crystal  space group  case  functional  remark  result
Ba3InSe4Br  I4/mcm  K on Ba's site, site 8h at 0.15 0.65 0, in the growth that favours it most  r²SCAN+rVV10 with HSE06 band edges  further charges may be stable  energy of formation for net charge +1 with the electron chemical potential at the VBM 0.08 eV; energy of formation for net charge 0 with the electron chemical potential at the VBM 0.59 eV; energy of formation for net charge -1 with the electron chemical potential at the VBM 1.24 eV
Ca2CdS3  Immm  -  r2SCAN  -  minimum optical phonon frequency ω_min at the Γ point (imaginary modes negative) -108.7 cm⁻¹